Within r2SCAN meta-GGA, Ni2ZnGa (No. 123) is found to have a real part of the dielectric constant at a wavelength of 633 nm of -5.7 and an imaginary part of the dielectric function at 633 nm of 12.
Within r²SCAN+rVV10, Na3USb3Se8 (No. 166) is found to have a modulus of the U atomic spin moment with SO coupling of 1.82 Bohr magnetons.